Sc₆PtCl₁₀ [P-1]
functional: the Wannier-Mott model (on r2SCAN's masses and permittivity)
exciton binding energy Eb (Wannier–Mott model): 0.215 eV
effective Bohr radius of the Mott-Wannier exciton: 5.4 Å